Crystal, Space group, Case, Method, Remark, Result
Nb2O5, P2_1/m, hole carriers, r2SCAN+SOC, -, thermoelectric power (TEP) at 900 K with doping of 1e+18 per cubic centimetre 850 μV K⁻¹; thermoelectric power (TEP) at 900 K with doping of 1e+19 per cubic centimetre 651 μV K⁻¹; thermoelectric power (TEP) at 900 K with doping of 1e+20 per cubic centimetre 454 μV K⁻¹; thermoelectric power (TEP) at 900 K with doping of 1e+21 per cubic centimetre 260 μV K⁻¹
SbSeI, Pnma, -, r2SCAN+rVV10 and r2SCAN, -, frequency of the strongest IR mode 40 cm^-1; integrated intensity of the strongest infrared absorption band 438 km/mol; total IR intensity 832 km/mol; max. polar LO freq. 223 cm^-1
VDyO4, I4_1/amd, -, DFT-r2SCAN, 4f levels left out, energy above hull (E_hull) 0.0 meV per atom; ρ_calc 5.79 g cm⁻³
layered hexagonal MoMgN2, -, electron transport, HSE06+SOC, -, thermoelectric power (TEP) at 900 K with doping of 1e+18 per cubic centimetre -692 μV K⁻¹; thermoelectric power (TEP) at 900 K with doping of 1e+19 per cubic centimetre -499 μV K⁻¹; thermoelectric power (TEP) at 900 K with doping of 1e+20 per cubic centimetre -302 μV K⁻¹; thermoelectric power (TEP) at 900 K with doping of 1e+21 per cubic centimetre -116 μV K⁻¹
CuAu-I ordered In0.5Ga0.5As, -, "Zn_Ga–H_i complex, alloy in an ordered configuration", DFT-HSE06, -, E_bind (positive = bound) for Zn_Ga′ + H_i• → (Zn_Ga–H_i)× 0.68 eV
MoLa3O6, R-3, 600 K, r2SCAN+U, -, frequency at which the normalised accumulated lattice thermal conductivity reaches 50% 45 cm^-1; frequency at which the normalised accumulated lattice thermal conductivity reaches 90% 128 cm^-1
SmAsS, Pnma, -, DFT-r2SCAN, -, mean Bader basin volume V_Bader of Sm 17.2 Å^3; mean Bader basin volume V_Bader of As 23.2 Å^3; mean Bader basin volume V_Bader of S 25.3 Å^3
Cu2ZnSnS4, Pmn21, "(210) surface, ending in Cu2ZnSnS4 over Cu2ZnSnS4, from the bulk band edges", DFT-HSE06, -, CBM depth below vacuum 4.7 eV
ReTa3S8, P-6m2, -, rev-vdW-DF2, -, volume per atom 19 Å3/atom
C20H44Li2N4(100) surface, P-1, "top layer H (out of 3 H), then 2 H (out of 3 H) and CH", r2SCAN+rVV10, -, specific surface energy 0.1 J/m2
NiAg2Ba2O2Se2, I4/mmm, -, DFT-r2SCAN, -, dω/dP of the highest-frequency phonon 6.4 cm-1/GPa; mode Grüneisen parameter of the highest-frequency phonon 1.17; minimum phonon Gruneisen parameter with a low-frequency cutoff of 50 cm-1 0.71; bulk modulus B 65 GPa
MoDySr2O6, P2_1/c, -, r2SCAN+U, -, elastic shear modulus 69.4 GPa; Young modulus 180 GPa; transverse contraction ratio 0.30; ρ_calc 6.32 g cm⁻³; hydrostatic bulk modulus 146 GPa; elastic anisotropy (universal index) 0.22